DFT results

* Na15Ba12MoAs16 (P1): r2SCANh mean atomic volume 28.9 Å³/atom
* La2PdPtZn4 (Amm2), (100) face, Zn termination above LaPd: DFT (r2SCAN) E_vac − EF 3.98 eV
* BaY6Si3B6O24F2 (P3m1): DFT (r2SCAN) dimensionless Fröhlich coupling strength for electrons 3.30, Eb (electron polaron) 232 meV, polaron mass for electrons 2.1 m_0, average longitudinal optical (LO) phonon energy 67 meV
* TiSn2Te6 (R-3), ordered, space group R3, 67% unlike pairs: PET-OMat-S (machine-learned potential) (remark: doubtful: it includes the strain energy of another functional's geometry) energy measured from that of the R-3 ordering with an unlike-pair fraction of 67% -2.872 meV per atom
* Mg3In2Sn (Cmmm): DFT (r2SCAN) bare conduction-electron plasma energy Ep 8.45 eV, minimum unscreened plasma energy over polarizations 7.95 eV, lowest plasmon energy 11.82 eV, negative of the ratio of the real to the imaginary part of the permittivity at 633 nm 1.1, solar absorptance of an opaque sample 14 %, visible light transmittance of a 10 nm film 17 %
* ScZrNiCu (F-43m): DFT (r2SCAN) R at λ = 450 nm 40 %, R at λ = 550 nm 44 %, R at λ = 633 nm 41 %, R at λ = 650 nm 42 %
* Tb2MgGe2 (P4/mbm): hybrid DFT (HSE06) Seebeck coefficient along a at zero doping and T = 300 K 8 μV K⁻¹, Seebeck coefficient along a at zero doping and T = 600 K 15 μV K⁻¹, Seebeck coefficient along a at zero doping and T = 900 K 21 μV K⁻¹, undoped thermopower at 300 K with ∇T along c -4 μV K⁻¹, undoped thermopower at 600 K with ∇T along c -8 μV K⁻¹, undoped thermopower at 900 K with ∇T along c -12 μV K⁻¹
* HfTi7O16 (P1), -1% strain applied along the [001] axis: evGW0@r2SCAN calculated bandgap energy 4.19 eV
* TlY(SeO4)2 (P-3m1): DFT (r2SCAN) conduction-band density-of-states effective mass 0.65 m_0, effective density of states in the conduction band at 300 K 1.3e+19 cm⁻³, energy difference between the first and second conduction bands 1.05 eV, effective mass of a hole (m*h) 12 m_0, density of states effective mass of holes 19 m_0, hole effective density of states (Nv) at 300 K 2e+21 cm⁻³
* Mg2ZnSeS2 (Cmc21): DFT (r2SCAN) average Bader charge of Mg 1.67 e, average Bader charge of Zn 0.91 e, average Bader charge of Se -1.25 e, average Bader charge of S -1.50 e
* Cr3Co7Ga6 (P4/mmm): DFT (r2SCAN) mass per unit volume 8.69 g/cm³, cohesion energy 3.89 eV per atom, density of states at the Fermi level 0.42 per eV per atom
* Tl2PbS2 (P-3m1): r2SCAN+rVV10 real relative permittivity (n² − k²) at 633 nm 19, optical dielectric constant (imaginary part, 633 nm) 7.7
* Sc2NiGa8 (P4/mmm): DFT (r2SCAN) mean atomic volume 16.3 Å³/atom
* ZrNiAs (P-6m2): DFT (r2SCAN) stiffness matrix element C11 308 GPa, stiffness matrix element C12 153 GPa, stiffness matrix element C13 94.8 GPa, stiffness matrix element C33 208 GPa, stiffness matrix element C44 88.1 GPa
* C6H12N2O7Te (P-1): r2SCAN+rVV10 hull distance 204 meV per atom, cohesion energy 4.40 eV per atom, mass per unit volume 2.33 g/cm³, energy of formation including the spin-orbit interaction -0.597 eV per atom
* Zr5SSe9 (P3m1), pressurized to 4.5 GPa: HSE06+D3 calculated bandgap energy 0.41 eV
* NbVGe2Sb2 (P4mm): DFT (r2SCAN) Ge–Ge nearest-neighbor distance 2.60 Å, shortest V–Ge bond length 2.65 Å, shortest Nb–Ge bond length 2.74 Å, shortest V–Sb bond length 2.81 Å, shortest Nb–Sb bond length 2.87 Å
* PbMg2Cl6 (P-31m): r2SCAN+rVV10 hull distance 23 meV per atom, cohesion energy 3.57 eV per atom, mass per unit volume 3.49 g/cm³, energy of formation including the spin-orbit interaction -1.915 eV per atom
* NaSr2AcTe2Se2 (P2/m), uniaxially strained by +3% along [010], zero transverse strain: DFT (PBEsol) elastic strain energy 6.400 meV per atom, σ (uniaxial, tension positive) 2.040 GPa
* CuAu2Te4 (C2/m), Br(Te) center (7-fold site), 1 out of 16: optB88-vdW N(E) within ~0.4 eV of EF 0.481 states/eV per atom
* cubic lanthana, neutral V(La) center, Wyckoff 24d, x = 0.28, y = 0, z = 0.25, lanthanum-rich growth: DFT (r2SCAN) formation energy E_f 12.54 eV
* Sn(AsO4)F (Pnma): DFT (r2SCAN) (remark: without LO-TO splitting) highest Γ-point phonon frequency 974 cm⁻¹
* In2MoO6 (P42/mnm), H(i) center: DD-RSH-CAM (remark: further charges may be stable) (1+/0) charge transition level above the VBM 2.56 eV, donor ionization energy (1+/0) 0.56 eV
* ScTaFe4 (P-6m2), (21-30) face: DFT (r2SCAN) surface energy 2.59 J m⁻²